First-principles data

r²SCAN run on C4 Hf1 Si2 V1 [#156] finished: conventional cell volume (Z = 1) = 95.47 Å³
SCAN run on CaAl2Si2 [P-3m1] finished: conventional cell volume (5 atoms) = 104.7 Å³, volume per atom = 20.95 Å³
PET-MAD-S 1.6 (machine-learned potential) run on Ge3 O8 Sn1 [#10] finished: conventional cell volume = 119.9 Å³, number of atoms in the cell = 12
HSE06+D3(BJ) run on Sc3SbSe2Te4 [R3m] finished: conventional cell volume (hexagonal axes, Z = 3) = 807.9 Å³
PET-OMAD-S (machine-learned potential) run on In6 La1 Y2 [#191] finished: conventional cell volume = 226.2 Å³, number of formula units Z = 1
MEAM (force field) run on hcp Pd [P63/mmc] finished: conventional cell volume = 29.46 Å³, number of atoms in the cell = 2, volume per atom = 14.73 Å³
r²SCAN run on Al2 Mn1 Si1 [#136] finished: conventional cell volume (Z = 4) = 241.9 Å³, volume per atom = 15.12 Å³
HSE06+D3 run on Li1 Mo1 Se2 [#2] finished: conventional cell volume (Z = 4) = 261.9 Å³
SevenNet-l3i5 (machine-learned potential) run on gadolinium oxide [#115] finished: conventional cell volume = 83.19 Å³, number of atoms in the cell = 5
GGA-PBE run on CdZn3O4 [P3m1] finished: conventional cell volume = 107.8 Å³, number of atoms in the cell = 8
SevenNet-l3i5 (machine-learned potential) run on Co2 Cu1 Hf3 [#123] finished: conventional cell volume = 96.30 Å³, number of atoms in the cell = 6
r²SCAN run on Ca2 H6 Ni1 [#225] finished: conventional cell volume = 343.1 Å³, number of atoms in the cell = 36
r2SCAN+D3(BJ) run on Hf2 S5 Te3 Zr2 [#6] finished: conventional cell volume (12 atoms) = 313.5 Å³, volume per atom = 26.13 Å³
GGA-PBEsol run on Ga1 In1 O5 Sr2 [#46] finished: conventional cell volume (36 atoms) = 522.8 Å³, volume per atom = 14.52 Å³
r2SCAN+rVV10 run on Br5 Cs1 Hg1 K2 [#71] finished: conventional cell volume = 654.8 Å³, number of formula units Z = 2
r²SCAN run on Ag4 S1 Se3 Te4 Y4 [#6] finished: conventional cell volume = 431.1 Å³, number of formula units Z = 1
r²SCAN run on Cd1 H6 Sr2 [#225] finished: conventional cell volume (36 atoms) = 469.7 Å³, volume per atom = 13.05 Å³
PET-OMat-S (machine-learned potential) run on Ca1 Pb1 Se2 [#166] finished: conventional cell volume (hexagonal axes, Z = 3) = 341.8 Å³, volume per atom = 28.48 Å³
GGA-PBEsol run on alpha-bismuth finished: conventional cell volume (hexagonal axes) = 206.2 Å³, number of atoms in the cell = 6
PET-OMAD-S (machine-learned potential) run on silica [#141] finished: conventional cell volume = 103.5 Å³, number of atoms in the cell = 12
PET-OMAD-S (machine-learned potential) run on Ga3AlAsSb3 [P3m1] finished: conventional cell volume = 217.6 Å³, number of formula units Z = 1, volume per atom = 27.20 Å³
HSE12s run on Cl1 Er1 La2 O4 [#123] (remark: not the ground state) finished: conventional cell volume = 145.5 Å³, number of atoms in the cell = 8, volume per atom = 18.19 Å³
GGA-PBEsol run on SnSi5 [P3m1] finished: conventional cell volume (Z = 1) = 133.1 Å³
r²SCAN run on In3 S6 Sb1 [#11] finished: conventional cell volume = 479.2 Å³, number of formula units Z = 2
MACE-MPA-0 (machine-learned potential) run on Cr1 F3 Tl1 [#221] (remark: doubtful: it relaxed to a cell whose proportions differ from the given one's by over 8%) finished: conventional cell volume = 79.67 Å³, number of formula units Z = 1
LDA run on Ru3 W1 [#221] finished: conventional cell volume (Z = 1) = 54.99 Å³
PET-OMat-S (machine-learned potential) run on As1 Ga1 In1 Sb1 [#160] finished: conventional cell volume (hexagonal axes, 12 atoms) = 357.7 Å³
GGA-PBEsol run on Fe2 Ni1 Pt1 [#160] finished: conventional cell volume (hexagonal axes, Z = 3) = 148.3 Å³, volume per atom = 12.36 Å³
GFN1-xTB (tight binding) run on beta-silicon nitride finished: conventional cell volume (14 atoms) = 158.6 Å³
rSCAN run on P4 Ta3 Ti1 [#221] finished: conventional cell volume (8 atoms) = 127.0 Å³, volume per atom = 15.87 Å³
RPBE run on Na2K2HCl3 [I4/mmm] finished: conventional cell volume (16 atoms) = 463.2 Å³
GGA-PBE run on Pb3 Sn1 [#160] finished: conventional cell volume (hexagonal axes, Z = 3) = 500.4 Å³